HSE06 run on CeO4Sn (space group P4/mmm, #123), under biaxial strain of -4.5% in the (001) plane finished: ε⊥ (normal to the (001) plane) = 2.314 %